Computed values

| Crystal | Functional | Remark | Hole barrier [eV] |
|---|---|---|---|
| a-HfSiO4 with a crystalline W3HfC4 metal gate, with 2 interfacial O atoms per nm² | r²SCAN with HSE06 band edges | a learned potential made the glass; doubtful | 3.388 |
| W3Pt on amorphous SiO2 | r²SCAN with HSE06 band edges | a learned potential made the glass; doubtful | 4.931 |
| crystalline Mo3WN4 on amorphous HfO2 with 7 O/nm² between them | r²SCAN with HSE06 band edges | a learned potential made the glass; doubtful | 2.704 |
| a-AlSmO3/gallium nitride gate stack | r²SCAN with hybrid band edges | a learned potential made the glass; 4f levels left out | 1.169 |
| a-HfO2 with a largely disordered magnesium metal gate, with 2 interfacial O atoms per nm² | r²SCAN with HSE06 band edges | a learned potential made the glass; doubtful | 4.581 |
| a-HfO2 with an AgNi metal gate | r²SCAN with HSE06 band edges | a learned potential made the glass; doubtful | 3.789 |
| monolayer bismuth oxyiodide/nickel (111) interface | r²SCAN+rVV10 with HSE06 band edges | this method failed a lab check: a barrier's change between two contacts, against spectra | 2.62 |
| a-HfSiO4 with a MoW metal gate | r²SCAN with HSE06 band edges | a learned potential made the glass; doubtful | 4.49 |
| largely disordered Ru3Ba on amorphous HfO2 with 4.5 O/nm² between them | r²SCAN with HSE06 band edges | a learned potential made the glass; doubtful | 4.36 |
| largely disordered HfPt on amorphous Al2O3 with 7 O/nm² between them | r²SCAN with HSE06 band edges | a learned potential made the glass; doubtful | 4.284 |
| a-Al2O3 with a crystalline AgPd metal gate | r²SCAN with HSE06 band edges | a learned potential made the glass; doubtful | 3.661 |
| a-SiO2 with an AgSc metal gate | r²SCAN with HSE06 band edges | a learned potential made the glass; doubtful | 5.846 |
| CuPt on amorphous ZrO2 | r²SCAN with HSE06 band edges | a learned potential made the glass; doubtful | 3.173 |
| a-Al2O3 with an AlBa metal gate | r²SCAN with HSE06 band edges | a learned potential made the glass; doubtful | 5.10 |
| a-HfSiO4 with a Tl3Ti metal gate | r²SCAN with HSE06 band edges | a learned potential made the glass; doubtful | 4.805 |
| a-SiO2 with a Pt3V metal gate | r²SCAN with HSE06 band edges | a learned potential made the glass; doubtful | 4.372 |
| a-ZrO2 with a largely disordered Ni3Hf metal gate, with 2 interfacial O atoms per nm² | r²SCAN with HSE06 band edges | a learned potential made the glass; doubtful | 3.935 |
| a-HfSiO4 with an iron monoantimonide metal gate | r²SCAN with HSE06 band edges | a learned potential made the glass; doubtful | 3.981 |
| a-HfO2 with a largely disordered Be3Pd metal gate, with 7 interfacial O atoms per nm² | r²SCAN with HSE06 band edges | a learned potential made the glass; doubtful | 4.383 |
| a-ZrO2 with a crystalline Ta3VN4 metal gate, with 4.5 interfacial O atoms per nm² | r²SCAN with HSE06 band edges | a learned potential made the glass; doubtful | 3.521 |
| a-Al2O3 with a HfW metal gate | r²SCAN with HSE06 band edges | a learned potential made the glass; doubtful | 4.58 |
| a-ZrO2 with a crystalline Ru3Cd metal gate | r²SCAN with HSE06 band edges | a learned potential made the glass; doubtful | 3.396 |
| K2MgH4 (001) covered by terbium monotelluride (100) | r²SCAN+rVV10 with HSE06 band edges | this method failed a lab check: a barrier's change between two metals on one substrate; 4f levels left out | 3.56 |
| ScNi on AlGaN2 (000-1) | r²SCAN with HSE06 band edges | this method failed its lab check | 3.07 |
| a-ZrO2 with a crystalline ruthenium metal gate, with 4.5 interfacial O atoms per nm² | r²SCAN with HSE06 band edges | a learned potential made the glass; doubtful | 3.031 |
| a-HfO2 with a crystalline Nb3MoC4 metal gate, with 4.5 interfacial O atoms per nm² | r²SCAN with HSE06 band edges | a learned potential made the glass; doubtful | 3.765 |
| a-Ga0.7Sc0.3O1.5/gallium nitride gate stack | r²SCAN with hybrid band edges | a learned potential made the glass | 1.162 |
| a-Al2O3 with an Al3Hf metal gate | r²SCAN with HSE06 band edges | a learned potential made the glass; doubtful | 4.73 |
| a-Hf0.9Ta0.1O1.49N0.37/gallium nitride gate stack | r²SCAN with hybrid band edges | a learned potential made the glass | 0.431 |
| a-Al2O3 with a crystalline Mo3Nb metal gate, with 2 interfacial O atoms per nm² | r²SCAN with HSE06 band edges | a learned potential made the glass; doubtful | 4.164 |
| a-Ti0.7Sm0.3O1.85/4H-SiC gate stack | r²SCAN with hybrid band edges | a learned potential made the glass; 4f levels left out | 1.997 |
| a-ZrO2 with a crystalline AlTc metal gate | r²SCAN with HSE06 band edges | a learned potential made the glass; doubtful | 3.915 |